r2SCAN + SOC predicts that mobile electrons in olivine-type calcium thiosilicate has a S (600 K, doping 1e+18 cm⁻³) of -642 μV/K, a S (600 K, doping 1e+19 cm⁻³) of -444 μV/K, a S (600 K, doping 1e+20 cm⁻³) of -247 μV/K and a S (600 K, doping 1e+21 cm⁻³) of -76 μV/K.
r2SCAN + SOC predicts that mobile electrons in monoclinic strontium pyroniobate (space group C2/m) has a S (600 K, doping 1e+18 cm⁻³) of -769 μV/K, a S (600 K, doping 1e+19 cm⁻³) of -571 μV/K, a S (600 K, doping 1e+20 cm⁻³) of -372 μV/K and a S (600 K, doping 1e+21 cm⁻³) of -167 μV/K.
HSE06 + SOC predicts that mobile holes (h⁺) in triclinic Ca2P2O7·2H2O (remark: The holes are so heavy that they may hop rather than move in bands, which the calculation assumes) has a S (600 K, doping 1e+18 cm⁻³) of 800 μV/K, a S (600 K, doping 1e+19 cm⁻³) of 602 μV/K, a S (600 K, doping 1e+20 cm⁻³) of 404 μV/K and a S (600 K, doping 1e+21 cm⁻³) of 204 μV/K.
HSE06 + SOC gives mobile electrons in orthorhombic cobalt arsenic sulfide (space group Pmn2_1) a S (600 K, doping 1e+18 cm⁻³) of -626 μV/K, a S (600 K, doping 1e+19 cm⁻³) of -433 μV/K, a S (600 K, doping 1e+20 cm⁻³) of -253 μV/K and a S (600 K, doping 1e+21 cm⁻³) of -136 μV/K.
r2SCAN + SOC predicts that mobile electrons in monoclinic Ca5P8 (space group C2/m) has a S (600 K, doping 1e+18 cm⁻³) of -632 μV/K, a S (600 K, doping 1e+19 cm⁻³) of -434 μV/K, a S (600 K, doping 1e+20 cm⁻³) of -241 μV/K and a S (600 K, doping 1e+21 cm⁻³) of -74 μV/K.
r2SCAN + SOC predicts that mobile holes (h⁺) in triclinic La2Ti3O9 (space group P-1) has a S (600 K, doping 1e+18 cm⁻³) of 762 μV/K, a S (600 K, doping 1e+19 cm⁻³) of 563 μV/K, a S (600 K, doping 1e+20 cm⁻³) of 365 μV/K and a S (600 K, doping 1e+21 cm⁻³) of 171 μV/K.
HSE06 + SOC gives electrons in tetragonal WSi2 (space group I4/mmm) a S (600 K, doping 1e+18 cm⁻³) of 0 μV/K, a S (600 K, doping 1e+19 cm⁻³) of 0 μV/K, a S (600 K, doping 1e+20 cm⁻³) of 0 μV/K and a S (600 K, doping 1e+21 cm⁻³) of -2 μV/K.
HSE06 + SOC predicts that mobile holes (h⁺) in rhombohedral LaInPO (space group R-3m) has a S (600 K, doping 1e+18 cm⁻³) of 676 μV/K, a S (600 K, doping 1e+19 cm⁻³) of 478 μV/K, a S (600 K, doping 1e+20 cm⁻³) of 282 μV/K and a S (600 K, doping 1e+21 cm⁻³) of 105 μV/K.
HSE06 + SOC predicts that mobile holes (h⁺) in rhombohedral CaCu4As2 (space group R-3m) has a S (600 K, doping 1e+18 cm⁻³) of -21 μV/K, a S (600 K, doping 1e+19 cm⁻³) of -21 μV/K, a S (600 K, doping 1e+20 cm⁻³) of -21 μV/K and a S (600 K, doping 1e+21 cm⁻³) of -19 μV/K.
r2SCAN + SOC predicts that mobile electrons in orthorhombic Ba2BiSbS5 (space group Cmc2_1) (remark: The undoped crystal's own electrons and holes change the coefficient by 10 μV/K or more up to 10¹⁹ per cm³ at 300 K, up to 10²⁰ at 600 K and up to 10²⁰ at 900 K, and the second set's often at heavier doping and lower temperature too. Those values, of which some even have their sign reversed, hang on the gap, and on giving electrons and holes the same relaxation time. r2SCAN can close a real gap. HSE06 gives these bands a gap of 0.22 eV) has a S (600 K, doping 1e+18 cm⁻³) of 25 μV/K, a S (600 K, doping 1e+19 cm⁻³) of 12 μV/K, a S (600 K, doping 1e+20 cm⁻³) of -78 μV/K and a S (600 K, doping 1e+21 cm⁻³) of -61 μV/K.
r2SCAN + SOC gives mobile holes (h⁺) in orthorhombic AgHfF5 (space group Immm) a S (600 K, doping 1e+18 cm⁻³) of 811 μV/K, a S (600 K, doping 1e+19 cm⁻³) of 612 μV/K, a S (600 K, doping 1e+20 cm⁻³) of 414 μV/K and a S (600 K, doping 1e+21 cm⁻³) of 214 μV/K.
r2SCAN + SOC gives mobile electrons in triclinic CsLiN2H4S2O6 (space group P-1) a S (600 K, doping 1e+18 cm⁻³) of -502 μV/K, a S (600 K, doping 1e+19 cm⁻³) of -306 μV/K and a S (600 K, doping 1e+20 cm⁻³) of -131 μV/K.
r2SCAN + SOC gives electrons in Sn2P2S6 (space group Pc) a S (600 K, doping 1e+18 cm⁻³) of -619 μV/K, a S (600 K, doping 1e+19 cm⁻³) of -421 μV/K, a S (600 K, doping 1e+20 cm⁻³) of -226 μV/K and a S (600 K, doping 1e+21 cm⁻³) of -66 μV/K.
r2SCAN + SOC gives electrons in In2Te3 (space group Cc) (remark: The undoped crystal's own electrons and holes change the coefficient by 10 μV/K or more up to 10¹⁸ per cm³ at 900 K, and the second set's often at heavier doping and lower temperature too. Those values hang on the gap, and on giving electrons and holes the same relaxation time. r2SCAN usually makes a gap too narrow. HSE06 gives these bands a gap of 1.03 eV) a S (600 K, doping 1e+18 cm⁻³) of -395 μV/K, a S (600 K, doping 1e+19 cm⁻³) of -234 μV/K, a S (600 K, doping 1e+20 cm⁻³) of -167 μV/K and a S (600 K, doping 1e+21 cm⁻³) of -100 μV/K.
r2SCAN + SOC predicts that electrons in SC16 GaAs (space group Pa-3) (remark: The undoped crystal's own electrons and holes change the coefficient by 10 μV/K or more up to 10¹⁸ per cm³ at 300 K, up to 10¹⁹ at 600 K and up to 10¹⁹ at 900 K, and the second set's often at heavier doping and lower temperature too. Those values hang on the gap, and on giving electrons and holes the same relaxation time. r2SCAN can close a real gap) has a S (600 K, doping 1e+18 cm⁻³) of -82 μV/K, a S (600 K, doping 1e+19 cm⁻³) of -118 μV/K and a S (600 K, doping 1e+20 cm⁻³) of -129 μV/K.
r2SCAN + SOC predicts that mobile holes (h⁺) in cubic NiHg4 (space group Im-3m) (remark: The undoped crystal's own electrons and holes change the coefficient by 10 μV/K or more up to 10²¹ per cm³ at 300 K, up to 10²¹ at 600 K and up to 10²¹ at 900 K, and the second set's often at heavier doping and lower temperature too. Those values hang on the overlap, and on giving electrons and holes the same relaxation time) has a S (600 K, doping 1e+18 cm⁻³) of 4 μV/K, a S (600 K, doping 1e+19 cm⁻³) of 4 μV/K, a S (600 K, doping 1e+20 cm⁻³) of 4 μV/K and a S (600 K, doping 1e+21 cm⁻³) of 2 μV/K.
r2SCAN + SOC gives holes in CaLaNS (space group R3m) a S (600 K, doping 1e+18 cm⁻³) of 840 μV/K, a S (600 K, doping 1e+19 cm⁻³) of 642 μV/K, a S (600 K, doping 1e+20 cm⁻³) of 444 μV/K and a S (600 K, doping 1e+21 cm⁻³) of 249 μV/K.
HSE06 + SOC gives holes in C10H10LiNO3 (space group C2) (remark: The holes are so heavy that they may hop rather than move in bands, which the calculation assumes) a S (600 K, doping 1e+18 cm⁻³) of 722 μV/K, a S (600 K, doping 1e+19 cm⁻³) of 524 μV/K, a S (600 K, doping 1e+20 cm⁻³) of 325 μV/K and a S (600 K, doping 1e+21 cm⁻³) of 127 μV/K.
r2SCAN + SOC gives mobile holes (h⁺) in layered antiperovskite Na4OI2 (remark: The holes are so heavy that they may hop rather than move in bands, which the calculation assumes) a S (600 K, doping 1e+18 cm⁻³) of 837 μV/K, a S (600 K, doping 1e+19 cm⁻³) of 639 μV/K, a S (600 K, doping 1e+20 cm⁻³) of 441 μV/K and a S (600 K, doping 1e+21 cm⁻³) of 248 μV/K.
HSE06 + SOC gives mobile electrons in HZO (space group P2_1) a S (600 K, doping 1e+18 cm⁻³) of -803 μV/K, a S (600 K, doping 1e+19 cm⁻³) of -605 μV/K, a S (600 K, doping 1e+20 cm⁻³) of -407 μV/K and a S (600 K, doping 1e+21 cm⁻³) of -215 μV/K.
HSE06 + SOC gives mobile holes (h⁺) in tetragonal In2SnS (space group I-42d) a S (600 K, doping 1e+18 cm⁻³) of -138 μV/K, a S (600 K, doping 1e+19 cm⁻³) of 307 μV/K, a S (600 K, doping 1e+20 cm⁻³) of 289 μV/K and a S (600 K, doping 1e+21 cm⁻³) of 131 μV/K.
HSE06 gives mobile holes (h⁺) in monoclinic Tm(OH)2Cl (space group P2_1/m) a S (600 K, doping 1e+18 cm⁻³) of 693 μV/K, a S (600 K, doping 1e+19 cm⁻³) of 495 μV/K, a S (600 K, doping 1e+20 cm⁻³) of 301 μV/K and a S (600 K, doping 1e+21 cm⁻³) of 136 μV/K.
r2SCAN + SOC gives mobile electrons in rhombohedral PdPt3Se8 (space group R-3m) (remark: The undoped crystal's own electrons and holes change the coefficient by 10 μV/K or more up to 10²⁰ per cm³ at 300 K, up to 10²⁰ at 600 K and up to 10²⁰ at 900 K, and the second set's often at heavier doping and lower temperature too. Those values hang on the overlap, and on giving electrons and holes the same relaxation time. r2SCAN can close a real gap. HSE06 gives these bands a gap of 0.06 eV) a S (600 K, doping 1e+18 cm⁻³) of -33 μV/K, a S (600 K, doping 1e+19 cm⁻³) of -36 μV/K, a S (600 K, doping 1e+20 cm⁻³) of -62 μV/K and a S (600 K, doping 1e+21 cm⁻³) of -55 μV/K.
r2SCAN + SOC predicts that mobile electrons in orthorhombic barium zincate (space group Cmcm) has a S (600 K, doping 1e+18 cm⁻³) of -453 μV/K, a S (600 K, doping 1e+19 cm⁻³) of -259 μV/K and a S (600 K, doping 1e+20 cm⁻³) of -98 μV/K.
HSE06 + SOC predicts that mobile electrons in tungstenite (tungsten disulphide) (space group P6_3/mmc) has a S (600 K, doping 1e+18 cm⁻³) of -709 μV/K, a S (600 K, doping 1e+19 cm⁻³) of -511 μV/K, a S (600 K, doping 1e+20 cm⁻³) of -314 μV/K and a S (600 K, doping 1e+21 cm⁻³) of -131 μV/K.
r2SCAN + SOC predicts that mobile electrons in rhombohedral Ag3SF (space group R3) (remark: The undoped crystal's own electrons and holes change the coefficient by 10 μV/K or more up to 10¹⁹ per cm³ at 900 K, and the second set's often at heavier doping and lower temperature too. Those values hang on the gap, and on giving electrons and holes the same relaxation time. r2SCAN usually makes a gap too narrow. HSE06 gives these bands a gap of 1.43 eV) has a S (600 K, doping 1e+18 cm⁻³) of -429 μV/K, a S (600 K, doping 1e+19 cm⁻³) of -243 μV/K and a S (600 K, doping 1e+20 cm⁻³) of -91 μV/K.
r2SCAN + SOC gives mobile electrons in rhombohedral CdGaSbSe (space group R3m) (remark: The undoped crystal's own electrons and holes change the coefficient by 10 μV/K or more up to 10¹⁸ per cm³ at 900 K, and the second set's often at heavier doping and lower temperature too. Those values hang on the gap, and on giving electrons and holes the same relaxation time. r2SCAN usually makes a gap too narrow. HSE06 gives these bands a gap of 0.74 eV) a S (600 K, doping 1e+18 cm⁻³) of -244 μV/K and a S (600 K, doping 1e+19 cm⁻³) of -103 μV/K.
HSE06 + SOC gives mobile electrons in monoclinic cesium peroxodisulfate (space group P2_1/c) (remark: The electrons are so heavy that they may hop rather than move in bands, which the calculation assumes) a S (600 K, doping 1e+18 cm⁻³) of -782 μV/K, a S (600 K, doping 1e+19 cm⁻³) of -583 μV/K, a S (600 K, doping 1e+20 cm⁻³) of -384 μV/K and a S (600 K, doping 1e+21 cm⁻³) of -177 μV/K.
r2SCAN + SOC predicts that mobile electrons in monoclinic USb2O6 (space group C2/m) (remark: The undoped crystal's own electrons and holes change the coefficient by 10 μV/K or more up to 10¹⁹ per cm³ at 900 K, and the second set's often at heavier doping and lower temperature too. Those values, of which some even have their sign reversed, hang on the gap, and on giving electrons and holes the same relaxation time. r2SCAN usually makes a gap too narrow. HSE06 gives these bands a gap of 2.43 eV; The electrons are so heavy that they may hop rather than move in bands, which the calculation assumes) has a S (600 K, doping 1e+18 cm⁻³) of -829 μV/K, a S (600 K, doping 1e+19 cm⁻³) of -633 μV/K, a S (600 K, doping 1e+20 cm⁻³) of -434 μV/K and a S (600 K, doping 1e+21 cm⁻³) of -232 μV/K.
r2SCAN + SOC predicts that mobile electrons in tetragonal Ba2HfTiO6 (space group P4mm) has a S (600 K, doping 1e+18 cm⁻³) of -607 μV/K, a S (600 K, doping 1e+19 cm⁻³) of -410 μV/K, a S (600 K, doping 1e+20 cm⁻³) of -221 μV/K and a S (600 K, doping 1e+21 cm⁻³) of -84 μV/K.
r2SCAN + SOC gives mobile holes (h⁺) in 15R-zinc(II) sulfide a S (600 K, doping 1e+18 cm⁻³) of 661 μV/K, a S (600 K, doping 1e+19 cm⁻³) of 463 μV/K, a S (600 K, doping 1e+20 cm⁻³) of 271 μV/K and a S (600 K, doping 1e+21 cm⁻³) of 110 μV/K.
r2SCAN + SOC gives electrons in CuAlSeS (space group I212121) a S (600 K, doping 1e+18 cm⁻³) of -410 μV/K, a S (600 K, doping 1e+19 cm⁻³) of -224 μV/K and a S (600 K, doping 1e+20 cm⁻³) of -106 μV/K.